First-principles data

Q: What does r2SCAN meta-GGA give for As2 O7 Tl4 in P-3m1, no. 164?
A: The hole effective mass in the ab plane is 2.9 mₑ and the m_h* along c is 0.71 mₑ.

Q: What does r²SCAN+rVV10 give for Ba1 Cu2 Ge1 Se4 in P3121, no. 152?
A: The hole effective mass in the ab plane is 0.70 mₑ and the m_h* along c is 2.2 mₑ.

Task: estimate the r²SCAN+U result for Cr1 O8 P2 Ra1 in C2/m, no. 12.
Answer: hole mass along the b-axis 2.1 mₑ, m_h* along c 2.6 mₑ and effective hole mass m_h along the reciprocal axis a* 29 mₑ

Q: What does r²SCAN+U give for La2NiGaO6 in P21/c?
A: The hole effective mass at 11° from the normal to the ab plane is 0.52 mₑ, the effective mass of holes at 11° to the a-axis is 1.8 mₑ and the hole mass along the b-axis is 2.2 mₑ.